Calculations on orthorhombic PbGe<sub>5</sub>Si<sub>2</sub> (No. 25) with GFN1-xTB (tight binding) yield a cell volume (Z = 1) of 204.9 Å³. With r²SCAN+rVV10, we obtain for CaO3 (Aea2) a unit-cell volume (Z = 4) of 189.8 Å³. With DFT-PBEsol, we obtain for Sn4Pb2SeTe5 (P3m1) a unit-cell volume of 371.9 Å³ and a number of formula units Z of 1. Calculations on tetragonal Ta<sub>2</sub>WCrN<sub>2</sub> (No. 99) with DFT-PBE yield a volume of the conventional unit cell of 71.36 Å³ and a number of formula units Z of 1. Calculations on LiNbO3-type ZnTiO<sub>3</sub> (No. 161) with rigid-ion Morse (force field) yield a unit cell volume (hexagonal axes, 30 atoms) of 303.4 Å³. With DFT-PBE, we obtain for orthorhombic Y<sub>11</sub>Ni<sub>4</sub>In<sub>9</sub> (No. 65) a conventional cell volume of 1146 Å³ and a number of formula units Z of 2. Calculations on orthorhombic CaGdRu<sub>2</sub>O<sub>6</sub> (No. 31) with DFT (r2SCAN) yield a conventional cell volume of 230.4 Å³, a number of atoms in the cell of 20 and a volume per atom of 11.52 Å³. Calculations on tetragonal H (No. 139) with PET-MAD-S 1.6+D3(BJ) (machine-learned potential) (remark: doubtful: it relaxed to a cell whose proportions differ from the given one's by over 8%) yield a volume of the unit cell of 55.15 Å³, a number of atoms in the cell of 4 and a volume per atom of 13.79 Å³. Calculations on cubic RhPtAl<sub>2</sub> (No. 225) with MACE-MPA-0 (machine-learned potential) yield a cell volume (Z = 4) of 224.0 Å³. Calculations on rhombohedral LiSnTe<sub>2</sub> (No. 166) with r²SCAN+rVV10 yield a unit cell volume (hexagonal axes) of 325.2 Å³ and a number of atoms in the cell of 12. With EAM (force field), we obtain for orthorhombic TaMoCo<sub>4</sub>Ni<sub>2</sub> (No. 38) a unit cell volume (Z = 2) of 194.4 Å³. Calculations on monoclinic Ca<sub>3</sub>Mg<sub>3</sub>Ag<sub>2</sub>Au<sub>4</sub> (No. 8) with PET-OMat-S (machine-learned potential) yield a cell volume of 539.9 Å³, a number of atoms in the cell of 24 and a volume per atom of 22.50 Å³.